## CaMg3Zn [P2_1/m]
r²SCAN results
unit cell volume (10 atoms): 243.2 Å³

## Cs2Ni(PO4)(OH) [P2_1/m]
r²SCAN results
unit cell volume (20 atoms): 387.4 Å³

## TlPS2Se2 [P1]
HSE06 results
unit cell volume: 168.5 Å³
number of formula units Z: 1

## K2Ba2W3O12 [P1]
r²SCAN results
unit cell volume (Z = 1): 392.2 Å³
volume per atom: 20.64 Å³